Calculated properties

GaAl5As6 in Pmm2 by r2SCAN -> cell volume per atom 22.8 A^3/atom